Formula, Symmetry, Functional, Result
Rb3BAs2, C2/c, r²SCAN+rVV10 and r²SCAN, electron–LO-phonon coupling constant αe 2.33; electron polaron stabilization energy 39 meV; polaron mass for electrons 0.78 mₑ; Fröhlich α (holes) 4.61; stabilisation energy of the hole polaron 80 meV; hole polaron effective mass 6.9 mₑ
monoclinic Sb3O2S2, C2/m, r²SCAN+rVV10, N_5s(EF) of Sb in states/(eV·Sb atom) 0.091; N_5p(EF) of Sb in states/(eV·Sb atom) 0.26; N_2p(EF) of O in states/(eV·O atom) 0.060; N_3p(EF) of S in states/(eV·S atom) 0.28
monoclinic Ga3AsTeSe2, Cm, r²SCAN+rVV10, magnetic moment 0.00 μB/atom
tetragonal HfZrCu, P4/mmm, r2SCAN, average atomic basin volume of hafnium from Bader analysis 18.9 Å^3; average atomic basin volume of zirconium from Bader analysis 17.6 Å^3; average atomic basin volume of copper from Bader analysis 19.3 Å^3